Simulation summary

[DFT-r2SCAN] Sc2SnAs [R-3m], neutral Sc-on-As antisite, 28-atom cell: average nearest-neighbor outward relaxation at the defect site = 0.491 angstrom, maximum host-atom displacement = 0.533 angstrom
[DFT-r2SCAN] Ca2IrAgC [P4/mmm], neutral C vacancy, 30-atom cell: average nearest-neighbor outward relaxation at the defect site = -0.058 angstrom, maximum host-atom displacement = 0.095 angstrom
[DFT-PBEsol] Fe7Pt3Ni2 [P2/m], neutral Fe vacancy (site 2 of 5), 24-atom cell: average nearest-neighbor outward relaxation at the defect site = -0.026 angstrom, maximum host-atom displacement = 0.118 angstrom
[DFT-r2SCAN] Fe2ZnAl [I4/mmm], neutral Fe-on-Al antisite, 36-atom cell: average nearest-neighbor outward relaxation at the defect site = -0.026 angstrom, maximum host-atom displacement = 0.028 angstrom
[r²SCAN+rVV10] NbW3S6Se2 [P-6m2], neutral Se-on-S antisite (site 1 of 3), 36-atom cell: average nearest-neighbor outward relaxation at the defect site = 0.043 angstrom, maximum host-atom displacement = 0.049 angstrom
[DFT-PBEsol] rhombohedral HfSnS2 [R-3m], neutral S vacancy (V_{S}), calculated in a cell of 36 atoms: average nearest-neighbor outward relaxation at the defect site = -0.038 angstrom, maximum host-atom displacement = 0.141 angstrom